Within r²SCAN+U, Al1 Cu15 Fe3 N1 O38 Sc16 Ti1 (P3, No. 143) is found to have a unit cell volume of 921.7 Å³ and a number of atoms in the cell of 75.